First-principles data

We ran BEEF-vdW on rhombohedral Mg₃CdPd₆Si₂ in R3m, rhombohedral and found that its volume of the unit cell (hexagonal axes, 36 atoms) is 603.5 Å³. When MgNi4S6 in R-3 is calculated with DFT (r2SCAN), the unit-cell volume (hexagonal axes, Z = 3) is 483.7 Å³. We ran DFT (r2SCAN) on tetragonal magnesium monosulfide in I4/mcm, tetragonal and found that its unit cell volume is 378.9 Å³ and its number of formula units Z is 8. We ran DFT (r2SCAN) on orthorhombic Ga₂AsSb in Pmn2₁, orthorhombic and found that its cell volume V is 410.7 Å³ and its number of formula units Z is 4. We ran DFT (r2SCAN) on hexagonal niobium digermanide in P6₂22, hexagonal and found that its volume of the unit cell (Z = 3) is 145.6 Å³. When delafossite silver aluminium oxide in R-3m, rhombohedral is calculated with hybrid DFT (HSE06), the unit-cell volume (hexagonal axes, Z = 3) is 132.5 Å³ and the volume per atom is 11.04 Å³. When ZnSiP2 in Pna21 is calculated with PET-OMAD-S (machine-learned potential), the volume of the conventional unit cell (Z = 4) is 299.9 Å³. When monoclinic Zn₂ScInAl₂O₈ in C2/m, monoclinic is calculated with DFT-PBEsol, the unit cell volume (28 atoms) is 303.4 Å³.